First-principles data

| Formula | Space group | Functional | Mean Bader effective charge Q_B of Mn [e] | Mean Bader effective charge Q_B of Ta [e] | Mean Bader effective charge Q_B of O [e] |
|---|---|---|---|---|---|
| Mn₄O₉Ta₂ | Cc, No. 9 | r2SCAN+U | 1.55 | 2.98 | -1.35 |